Simulation summary

## InCr5Se8 (F-43m)
r2SCAN + SOC results
spin-only magnetisation: 0.64 T

## Hf2Co3Ir (R-3m, No. 166)
r2SCAN + SOC results
spin-only magnetisation: 0.54 T

## V4FeGe3 (I4/mcm, No. 140)
r2SCAN + SOC results
spin-only magnetisation: 0.30 T